Calculated properties

crystal & space group & theory & colour CIELAB (L*) & colour CIELAB (a*) & colour CIELAB (b*) & colour CIELAB (C*) \\
\hline
yttrium palladium phosphide (YPd5P2) & Immm, orthorhombic & r2SCAN meta-GGA & 74 & 3 & 8 & 8 \\